| crystal | symmetry | method | absorption cross section per unit volume of a small sphere in water from 400 to 700 nm [μm²/μm³] | absorption cross section per unit volume of a small sphere in water from 700 to 1350 nm [μm²/μm³] |
|---|---|---|---|---|
| BaRuGa2Al | P4/mmm | DFT (r2SCAN) | 9.9 | 4.0 |